Task: estimate the r2SCAN+SOC result for holes in InAl2As3 [Cc].
Answer: largest ratio of power factor to scattering time at 300 K 9.7 ×10¹⁰ W/(m K² s), largest ratio of power factor to scattering time at 600 K 33 ×10¹⁰ W/(m K² s) and largest ratio of power factor to scattering time at 900 K 60 ×10¹⁰ W/(m K² s)

Q: What does r2SCAN+rVV10 give for KCd₂Cl₅ [Cmcm]?
A: The n(K 3p) per atom summed over filled states is 6.0, the centroid of the occupied K 3p PDOS (E_VBM = 0) is -11.64 eV, the n(Cd 4d) per atom summed over filled states is 10, the centroid of the occupied Cd 4d PDOS (E_VBM = 0) is -6.88 eV, the n(Cl 3p) per atom summed over filled states is 5.7 and the centroid of the occupied Cl 3p PDOS (E_VBM = 0) is -1.66 eV.

Q: What does r2SCAN give for NaRuF₅ [C2/c]?
A: The energy above the hull (EAH) is 5 meV atom⁻¹, the crystal binding energy relative to isolated atoms is 4.00 eV atom⁻¹ and the mass density is 3.54 g cm⁻³.

Q: What does r2SCAN give for Ba₅Pd₆Ge₆ [Im3̄m]?
A: The imaginary dielectric function ε_2 (interband only) at 3 eV is 10 and the imaginary dielectric function ε_2 (interband only) at 5 eV is 5.6.

Q: What does HSE06+SOC give for holes in LiCa₄B₃N₆ [Im3̄m]?
A: The Seebeck coefficient at 300 K and a carrier concentration of 1e+18 cm⁻³ is 558 μV K⁻¹, the Seebeck coefficient at 300 K and a carrier concentration of 1e+19 cm⁻³ is 361 μV K⁻¹, the Seebeck coefficient at 300 K and a carrier concentration of 1e+20 cm⁻³ is 177 μV K⁻¹ and the Seebeck coefficient at 300 K and a carrier concentration of 1e+21 cm⁻³ is 51 μV K⁻¹.

Task: estimate the HSE06 result for In₂ClF [P2₁/m].
Answer: calculated minimum direct band gap 1.37 eV and calculated electronic band gap E_g with SOC included 0.41 eV

Task: estimate the r2SCAN result for Hf₄Ta₃Sn₂C₆ [P3̄m1].
Answer: enthalpy of formation -0.8 eV atom⁻¹

Q: What does r2SCAN give for Ag2Po [P21/c]?
A: The average net Bader charge per Ag atom is 0.09 e and the average net Bader charge per Po atom is -0.18 e.

Task: estimate the r2SCAN+rVV10 result for TiF₄ [C2/c].
Answer: cell volume per atom 13 A^3/atom

Q: What does r2SCAN give for Ti₄Nb₂C₃As₃ [C2/c]?
A: The average volume of titanium atoms by Bader partitioning is 9.0 Å³, the average volume of niobium atoms by Bader partitioning is 12.5 Å³, the average volume of carbon atoms by Bader partitioning is 13.3 Å³ and the average volume of arsenic atoms by Bader partitioning is 20.8 Å³.

Task: estimate the r2SCAN result for Ag₄Mg₂F₉ [C2/c].
Answer: magnetisation μ_0M 0.056 T and spin polarisation P(E_F) -100 %

Task: estimate the r2SCAN+rVV10 result for Sr5Br8Cl2 [P4/n].
Answer: NN Sr–Cl separation 2.97 Å and NN Sr–Br separation 3.10 Å